First-principles data

Within HSE06, cubic LaCuO3 is found to have a unit-cell volume of 56.36 Å³ and a number of formula units Z of 1.
CsRbCdZn2O4 (Cm, monoclinic) was studied in MACE-MPA-0+D3(BJ) (machine-learned potential), where its unit-cell volume equals 305.2 Å³ and its number of formula units Z equals 2.
Within r2SCAN, MgIn2SiAs4 (I-42m, tetragonal) is found to have a unit-cell volume (Z = 2) of 413.8 Å³.
LaAuS2 (Pc) was studied in r2SCAN+rVV10, where its unit-cell volume (8 atoms) equals 222.2 Å³.
Within SCAN+rVV10, Ti2AuAl (I4/mmm, tetragonal) is found to have a unit-cell volume (8 atoms) of 126.2 Å³.
ordered TiW0.5Mo0.5Co4 (P3m1, trigonal) was studied in EAM (force field), where its unit-cell volume equals 155.7 Å³, its number of atoms in the cell equals 12 and its volume per atom equals 12.98 Å³.
Mg2Pt3As (R-3m) was studied in r2SCAN, where its unit-cell volume (hexagonal axes, Z = 3) equals 301.5 Å³.
Hf6PdSb (Pm-3) was studied in r2SCAN, where its unit-cell volume (8 atoms) equals 164.7 Å³ and its volume per atom equals 20.59 Å³.